Simulation summary

Q: What does r²SCAN+rVV10 shifted to the HSE06 gap give for BaPu2Se4 (space group Cmcm)?
A: The calculated onset above band gap is 0.34 eV, the onset of direct absorption at 10 per μm is 2.22 eV, the direct absorption at 589 nm is 6.5 per μm and the efficiency of an ideal solar cell 0.5 μm thick by direct absorption is 21.1 %.

Q: What does r²SCAN+U give for cubic Be$_{3}$Mn$_{4}$Ge$_{3}$O$_{12}$Se (space group #218)?
A: The energy above hull is 0.0 meV/atom and the density is 3.96 g/cm³.

Task: estimate the HSE06 + spin-orbit coupling result for holes in tetragonal Zr$_{2}$Pd$_{2}$InBi (space group #122).
Answer: Seebeck coefficient at 900 K (doping 1e+18 per cm³) -120 μV/K, Seebeck coefficient at 900 K (doping 1e+19 per cm³) 120 μV/K, Seebeck coefficient at 900 K (doping 1e+20 per cm³) 317 μV/K and Seebeck coefficient at 900 K (doping 1e+21 per cm³) 149 μV/K

Task: estimate the HSE06 hybrid DFT result for Sr$_{Hf}$–Ga$_{Hf}$ in ordered Hf$_{0.5}$Zr$_{0.5}$O$_{2}$ (space group #7) (an ordered alloy) (remark: the host may rearrange around Ga_Hf–Sr_Hf(0)).
Answer: binding energy (positive if they attract) (Ga_Hf(0) + Sr_Hf(0) → Ga_Hf–Sr_Hf(0)) 1.19 eV

Task: estimate the MACE-MPA-0 (machine-learned potential) result for MnTiVO4 (space group Cm) (+0.8% biaxial strain in the (010) plane).
Answer: volume 11.5 Å³/atom

Q: What does r²SCAN+rVV10 give for rhombohedral TlPbSeCl (space group #160)?
A: The energy above hull is 55 meV/atom, the cohesive energy is 3.25 eV/atom, the density is 7.12 g/cm³ and the formation energy with spin-orbit coupling is -0.793 eV/atom.

Task: estimate the r²SCAN+rVV10 result for tetragonal BiSc$_{2}$F$_{3}$ (space group #107).
Answer: magnetic moment 0.00 μB/atom

Q: What does TM give for TiCrRu5Ir (space group Amm2, orthorhombic) (P = 4 GPa)?
A: The volume is 13.4 Å³/atom.

Task: estimate the r²SCAN+rVV10 result for trigonal Sr$_{2}$Bi$_{2}$Te$_{5}$ (space group #164) (at 300 K).
Answer: median speed (heat carriers along the worst direction) 0.74 km/s and median lifetime (heat carriers along the worst direction) 26 ps

Q: What does r²SCAN+U give for monoclinic LiCeP$_{4}$O$_{12}$ (space group #15)?
A: The shear modulus is 33.3 GPa, the Young's modulus is 83.4 GPa, the Poisson ratio is 0.25, the density is 3.30 g/cm³, the hydrostatic bulk modulus is 54.5 GPa and the universal anisotropy index is 0.62.

Task: estimate the r2SCAN meta-GGA result for TiCu2Al3 (space group Cmmm).
Answer: volume 14.1 Å³/atom

Task: estimate the r²SCAN+U result for orthorhombic KNiPaO$_{4}$ (space group #74).
Answer: electrons per atom (filled shells, Pa 5f) 1.6, band centre from the valence band top (filled shells, Pa 5f) -1.61 eV, electrons per atom (filled shells, O 2p) 4.8 and band centre from the valence band top (filled shells, O 2p) -2.08 eV